Simulation summary

At the PBEsol level, VMnFeGa [F-43m] shows a unit-cell volume (Z = 4) of 183.8 Å³.
According to r2SCAN, TiPrGe [P4/nmm, no. 129] (remark: doubtful: the cell isn't fully relaxed) has a unit-cell volume of 140.0 Å³, a number of formula units Z of 2 and a volume per atom of 23.33 Å³.
At the SevenNet-0 (machine-learned potential) level, ordered Sc0.6In0.4N [I4/mmm, no. 139] shows a unit-cell volume (20 atoms) of 241.7 Å³.
According to r2SCAN, FeCoSe4 [P2/m, no. 10] has a unit-cell volume (Z = 1) of 101.6 Å³.